TiV2B4 [Immm] by r2SCAN -> absorption cross section per particle volume (C_abs/V) for a small sphere immersed in water, 400 to 700 nm 13 μm²/μm³, absorption cross section per particle volume (C_abs/V) for a small sphere immersed in water, 700 to 1350 nm 4.6 μm²/μm³
LaMgSb3 [Pbcm] by r2SCAN+rVV10 -> number of 5d electrons per lanthanum atom in filled states 2.2, number of 4f electrons per lanthanum atom in filled states 0.2, mean energy of the filled lanthanum 4f states measured from the Fermi level -1.63 eV, number of 5s electrons per antimony atom in filled states 1.7, mean energy of the filled antimony 5s states measured from the Fermi level -9.39 eV, number of 5p electrons per antimony atom in filled states 3.7
DyPt2In [P63/mmc] by r2SCAN -> resistivity–mean free path product along the worst axis 16.3 ×10⁻¹⁶ Ω m²
monoclinic HfO2 [P21/c], C_O-H_i pair by PBE0 (remark: C_O–H_i(+5) may not be converged) -> (5+/3+) defect level above the top of the valence band 2.43 eV
TlUSeS2 [Pmmn] by r2SCAN+rVV10 -> Bader partial charge averaged over Tl sites 0.59 e, Bader partial charge averaged over U sites 2.12 e, Bader partial charge averaged over Se sites -0.77 e, Bader partial charge averaged over S sites -0.97 e
RhPt2Cu [Cmmm] by r2SCAN -> bulk modulus K 249 GPa
gupeiite (Fe3Si), uniaxial strain ∥ [001]: -1.6% by PBEsol -> calculated band gap E_g 0.0 eV [lab value: unstrained Fe3Si (Fm-3m): band gap = 0 eV (metallic, no gap)]
beta-Ga2O3 [C2/m], C on O's site next to C on O's site by HSE06 (remark: C_O–C_O(+4) may not be converged; the host may rearrange around C_O–C_O(+4)) -> metastable (5+/4+) defect level above the top of the valence band 0.36 eV, metastable (5+/4+) defect level below the bottom of the conduction band 3.82 eV, metastable (4+/3+) defect level above the top of the valence band 2.19 eV, metastable (4+/3+) defect level below the bottom of the conduction band 2.00 eV